Computed values

- pyrite-type manganese ditelluride (space group Pa-3): rVV10 cell volume V 307.3 Å³, number of atoms in the cell 12
- LaNi2Ge2 (space group I4/mmm): DFT-LDA cell volume V (10 atoms) 165.5 Å³
- D024 HfPd3 (space group P63/mmc): revPBE cell volume V (Z = 4) 263.4 Å³
- Cs2InSn2Br7 (space group I4/mmm): r²SCAN+rVV10 cell volume V (24 atoms) 950.6 Å³
- sulphur (space group C222_1): rev-vdW-DF2 cell volume V 192.9 Å³, number of atoms in the cell 8
- Tc3Ni (space group P6_3/mmc): r2SCAN meta-GGA cell volume V (8 atoms) 105.4 Å³
- Ti4PtLi (space group P4/mmm): rev-vdW-DF2 cell volume V (Z = 1) 100.3 Å³
- Ba2MgMo4(P2O7)4 (space group P1): r²SCAN+U cell volume V 600.7 Å³, number of formula units Z 1
- demicheleite-(I) (bismuth sulfide iodide): r²SCAN+D4 cell volume V (Z = 4) 377.4 Å³, volume per atom 31.45 Å³
- LaTiAl2O6 (space group P-3m1): SevenNet-0 (machine-learned potential) cell volume V 115.6 Å³, number of atoms in the cell 10
- NaSr3Be3(BO3)3F4 (space group R3m): r2SCAN meta-GGA cell volume V (hexagonal axes, Z = 3) 800.4 Å³
- PaO2I (space group Cmcm): r²SCAN+rVV10 cell volume V 377.0 Å³, number of formula units Z 4, volume per atom 23.56 Å³
- HgTlCl (space group P4/nmm): DFT-LDA cell volume V 159.5 Å³, number of atoms in the cell 6
- Sc2AgAl (space group Cmcm): PET-OMat-S (machine-learned potential) cell volume V (Z = 4) 319.8 Å³, volume per atom 19.99 Å³
- LuHAt2 (space group P63/mmc): PET-MAD-S 1.6+D3(BJ) (machine-learned potential) cell volume V 214.7 Å³, number of formula units Z 2, volume per atom 26.84 Å³
- LaLuP2 (space group P4/mmm): HSE12s cell volume V (Z = 1) 99.03 Å³, volume per atom 24.76 Å³